First-principles data

At the PBEsol+SOC level, SrAl2 in Imma, #74 shows a density of states within about 0.4 eV of the Fermi energy of 0.367 states/eV per atom.
At the TM level, a neutral vacant Se site (VSe) (next to 2 Te) in BaTeSe in Imm2, #44 (36-atom simulation cell) shows a density of states within about 0.4 eV of the Fermi energy of 0.163 states/eV per atom.
At the AM05 level, Al2BiO5 in C2/c, #15 (using the In2BiO5 cell parameters) shows a density of states within about 0.4 eV of the Fermi energy of 0.432 states/eV per atom.
According to HSE06, a neutral vacant Ga site (VGa) (13-fold site) in BaRhPt2Ga4 in R-3m, #166 (32-atom simulation cell) has a density of states within about 0.4 eV of the Fermi energy of 0.336 states/eV per atom.
According to HSE06, Cr2B in Fddd (+3.6% biaxial strain in the (001) plane, other dimensions held) has a density of states within about 0.4 eV of the Fermi energy of 0.496 states/eV per atom, a strain energy of 54.75 meV per atom and an avg. in-plane stress (+ = tension) of 24.80 GPa.
According to SG4, HfNb3CN2 in C2 has a density of states within about 0.4 eV of the Fermi energy of 0.410 states/eV per atom.
According to r2SCAN, a substitutional K impurity at the Ti site in Ti$_{3}$Sn intermetallic in Pm$\bar{3}$m (site fraction 1/24) has a density of states within about 0.4 eV of the Fermi energy of 1.296 states/eV per atom.
According to PBEsol, a neutral N interstitial defect (N_{i}) in Ru5CoAl6 in P4/mmm, #123 (24-atom simulation cell) has a density of states within about 0.4 eV of the Fermi energy of 0.592 states/eV per atom.
According to r2SCAN, N substituting for C in LuB2C2 in P4/mbm (12.5% N) has a density of states within about 0.4 eV of the Fermi energy of 0.171 states/eV per atom.
At the r2SCAN level, N substituting for O (6-fold site) in Ca10Bi4O3 in I4/mmm (1 in 6) (remark: doubtful) shows a density of states within about 0.4 eV of the Fermi energy of 0.341 states/eV per atom.
According to PBEsol, Ba5SrZn6Ga2 in P1, #1 (closely spaced dopants) has a density of states within about 0.4 eV of the Fermi energy of 0.808 states/eV per atom and a pair interaction energy E_int (negative values indicate attraction) of -0.012 eV.
At the PBEsol level, MgHfPtZn in P4/nmm, #129 shows a density of states within about 0.4 eV of the Fermi energy of 0.407 states/eV per atom.